Simulation summary

| Crystal | Symmetry | Functional | Hole mass (in the ab plane) [m_e] | Hole mass (along c) [m_e] |
|---|---|---|---|---|
| KRaBiTeO6 | #129 | r²SCAN | 0.57 | 1.8 |